[r2SCAN meta-GGA] Mo5B2P (I4/mcm): first-neighbor distance r(B–B) = 2.00 angstrom, first-neighbor distance r(Mo–B) = 2.32 angstrom, first-neighbor distance r(Mo–P) = 2.54 angstrom
[r2SCAN+rVV10] Ba3Sr2CaS6 (barium strontium calcium sulfide) (C2/m, No. 12): first-neighbor distance r(Ca–S) = 2.95 angstrom, first-neighbor distance r(Sr–S) = 3.02 angstrom, first-neighbor distance r(Ba–S) = 3.13 angstrom
[r2SCAN meta-GGA] MgZrCo2 (P4/mmm): first-neighbor distance r(Zr–Co) = 2.69 angstrom, first-neighbor distance r(Mg–Co) = 2.75 angstrom
[r2SCAN+rVV10] RbLiAgBr3 (rubidium lithium silver bromide) (P2_1/m, No. 11): first-neighbor distance r(Li–Br) = 2.53 angstrom, first-neighbor distance r(Ag–Br) = 2.76 angstrom, first-neighbor distance r(Rb–Br) = 3.38 angstrom
[r2SCAN+rVV10] Se2S (P1, No. 1): first-neighbor distance r(Se–S) = 2.20 angstrom, first-neighbor distance r(Se–Se) = 2.35 angstrom
[r2SCAN meta-GGA] intermetallic LaRh4Sn (F-43m, No. 216): first-neighbor distance r(Rh–Rh) = 2.63 angstrom, first-neighbor distance r(Rh–Sn) = 3.12 angstrom, first-neighbor distance r(La–Rh) = 3.13 angstrom
[r2SCAN+rVV10] Rb2ZnGeS4 (Fddd): first-neighbor distance r(Ge–S) = 2.22 angstrom, first-neighbor distance r(Zn–S) = 2.36 angstrom, first-neighbor distance r(Rb–S) = 3.41 angstrom
[r2SCAN meta-GGA] intermetallic Ba5PdAg (P2_1/m, No. 11): first-neighbor distance r(Ba–Pd) = 3.15 angstrom, first-neighbor distance r(Ba–Ag) = 3.39 angstrom